Task: estimate the DFT (PBEsol) result for AgCeGe (space group P63mc, hexagonal) (remark: other calculations of this phase find no net moment).
Answer: magnetic moment 0.99 μB/formula unit

Q: What does DFT (r2SCAN) give for YbB2C2 (space group Pbcn, orthorhombic)?
A: The net moment per formula unit is 0.00 μB.

Task: estimate the r2SCAN+SOC result for Al4Ru5Co3Ta4 (space group P-43m, cubic) (remark: another spin order may be lower).
Answer: magnetic moment per formula unit 3.00 μB

Q: What does DFT (r2SCAN) give for ZrMoSi (space group Pnma)?
A: The magnetic moment is 0.00 μB/formula unit.

Q: What does revPBE give for RuTiSr2O6 (space group I4/m, tetragonal)?
A: The magnetic moment is 1.90 μB/formula unit.

Q: What does DFT (PBE) give for spinel V2MgO4 (space group Fd-3m, cubic) (remark: not the ground state)?
A: The total magnetic moment is 3.97 μB per formula unit.

Task: estimate the DFT (r2SCAN) result for ZrSi (space group P213, cubic).
Answer: total spin moment per formula unit 0.00 μB

Q: What does DFT (PBE) give for Ni3FeTmB4 (space group Pmn21, orthorhombic) (remark: 4f moments left out)?
A: The M_tot is 0.00 μB per formula unit.

Task: estimate the r2SCAN+U result for V15TiO24 (space group P1, triclinic).
Answer: total magnetization per formula unit 5.00 Bohr magnetons

Q: What does r2SCAN+rVV10 give for Tl3LaNp2Se6 (space group C2/m)?
A: The total spin moment is 8.00 μB/formula unit.

Q: What does DFT (r2SCAN) give for OsTl3Na3O8 (space group C2/m, monoclinic)?
A: The M_tot is 0.00 μB per formula unit.

Task: estimate the DFT (r2SCAN) result for Ni7Co2Fe3 (space group P-4m2, tetragonal) (remark: another spin order may be lower).
Answer: M_tot 16.92 μB per formula unit